Computed values

* monoclinic Ga2S3: PBEsol cell volume 424.7 Å³, number of formula units Z 4, volume per atom 21.23 Å³
* BiSbSe2Te (R3m): PBE+D3(BJ) cell volume (hexagonal axes) 432.1 Å³, number of atoms in the cell 15, volume per atom 28.81 Å³
* Y4RuCd (F-43m): r2SCAN cell volume 2527 Å³, number of atoms in the cell 96
* Sr4Co3IrO12 (P1): r2SCAN+U cell volume (20 atoms) 240.4 Å³
* CaCd2Sb2 (P-3m1): PBE cell volume (Z = 1) 147.6 Å³, volume per atom 29.51 Å³
* As2S3 (C2/m): PBE+D3(BJ) cell volume (Z = 4) 409.2 Å³
* Pt2IrCu3 (P4/mmm): r2SCAN cell volume (Z = 1) 79.91 Å³
* WC-type NbN (P-6m2): LDA cell volume (Z = 1) 20.96 Å³, volume per atom 10.48 Å³
* Sc6GaB2Al3N12 (P31m): PBEsol cell volume (24 atoms) 276.6 Å³
* CaCuSb (P-62m): r2SCAN cell volume (Z = 3) 199.0 Å³
* TiVS3 (R-3): r2SCAN cell volume (hexagonal axes) 531.3 Å³, number of atoms in the cell 30
* hcp Cd (P63/mmc): PET-OMat-S (machine-learned potential) cell volume (2 atoms) 45.34 Å³